DFT results

[SevenNet-0 (machine-learned potential)] NbVCN (P3m1): unit-cell volume = 41.70 Å³, number of formula units Z = 1
[r2SCAN+rVV10] aluminium telluride (P2_1/c): unit-cell volume (Z = 4) = 666.4 Å³
[r²SCAN] ZrHfN2 (Pmmn): unit-cell volume = 94.66 Å³, number of atoms in the cell = 8
[vdW-DF-cx] C15 Ir2Ca: unit-cell volume = 424.0 Å³, number of formula units Z = 8
[r2SCAN+rVV10] EuBaI2Br2 (P2/c): unit-cell volume = 486.4 Å³, number of formula units Z = 2, volume per atom = 40.53 Å³
[r²SCAN] Y2HfCu4Ge4 (Immm): unit-cell volume = 367.8 Å³, number of atoms in the cell = 22
[r2SCAN+D3(BJ)] aluminum gallium selenide (AlGaSe2) (Cm): unit-cell volume = 594.9 Å³, number of atoms in the cell = 24, volume per atom = 24.79 Å³
[WC] LaMgAg intermetallic (I4/mmm): unit-cell volume (Z = 4) = 304.6 Å³
[HSE06] Mg2STe (P3m1): unit-cell volume (8 atoms) = 222.6 Å³
[r²SCAN] lithium cadmium indium selenide (LiCd2InSe4) (Cm): unit-cell volume = 442.1 Å³, number of atoms in the cell = 16
[r2SCAN+rVV10] bismuth indium telluride (Bi3InTe6) (R3m): unit-cell volume (hexagonal axes) = 1027 Å³, number of formula units Z = 3
[r²SCAN] SrCd6Zn4 (P-6m2): unit-cell volume (Z = 1) = 229.9 Å³
[r2SCAN+SOC] iridium monoboride (P4/nmm): unit-cell volume (4 atoms) = 42.69 Å³
[MACE-MPA-0 (machine-learned potential)] barium cobalt silver carbide (Ba2CoAgC) (P4/mmm): unit-cell volume (5 atoms) = 128.1 Å³
[r²SCAN] yttrium iron silicide (YFe3Si2) (P6/mmm): unit-cell volume = 86.10 Å³, number of atoms in the cell = 6, volume per atom = 14.35 Å³
[optPBE-vdW] tungsten hafnium silicide (WHfSi2) (P2_1/m): unit-cell volume (Z = 2) = 127.6 Å³, volume per atom = 15.95 Å³